Computed values

Formula & Space group & Theory & Result \\
\hline
Ca3 N1 Sb1 & Pm$\bar{3}$m, #221 & DFT-PBEsol & unit cell volume 110.8 Å³; number of formula units Z 1 \\
Hf3Mn2Ga6 & Pmmn & DFT-r2SCAN & cell volume V (22 atoms) 363.0 Å³; volume per atom 16.50 Å³ \\
cubic ScPb$_2$TaO$_6$ & Fm$\bar{3}$m, #225 & DFT (LDA) & unit cell volume (Z = 4) 518.3 Å³ \\
Al1 Cu5 S4 & I$\bar{4}$, #82 & DFT-r2SCAN & cell volume 401.8 Å³; number of formula units Z 2 \\
Mg4 Pd5 Ta1 & P4/mmm, #123 & DFT-r2SCAN & unit cell volume 157.2 Å³; number of atoms in the cell 10; volume per atom 15.72 Å³ \\
N3 Nb2 Ta1 & P2/m, #10 & DFT-r2SCAN & unit cell volume (Z = 2) 128.6 Å³; volume per atom 10.72 Å³ \\
PdNi5Al6 & C2/m & DFT-PBEsol & unit-cell volume 291.8 Å³; number of atoms in the cell 24 \\
TiMoN & Pmn21 & BEEF-vdW & conventional cell volume 73.13 Å³; number of formula units Z 2 \\
V3Fe2Si3N & P63/mcm & DFT-PBEsol & conventional cell volume 196.0 Å³; number of atoms in the cell 18 \\
Fe3 Sn1 & Immm, #71 & MACE-MPA-0 (machine-learned potential) & unit cell volume (8 atoms) 109.3 Å³; volume per atom 13.66 Å³ \\
Cu1 Ga1 N2 Ti4 & P$\bar{6}$m2, #187 & r2SCAN+D3(BJ)-ATM+SOC & conventional cell volume (Z = 1) 100.1 Å³ \\
ZnGeO3 & R-3 & PET-OMat-S (machine-learned potential) & cell volume (hexagonal axes, 60 atoms) 629.8 Å³ \\